DFT results

| formula | space group | case | functional | frequency below which phonons contribute 50% of κ<sub>L</sub> in 100 nm grains [cm-1] | frequency below which phonons contribute 90% of κ<sub>L</sub> in 100 nm grains [cm-1] |
|---|---|---|---|---|---|
| Li<sub>4</sub>Ca<sub>3</sub>Si<sub>2</sub>N<sub>6</sub> | C2/m, #12 | T/K = 300 | r²SCAN | 130 | 425 |